According to optB86b-vdW, iron digermanide in I4/mcm has a cell volume (12 atoms) of 169.2 Å³ and a volume per atom of 14.10 Å³.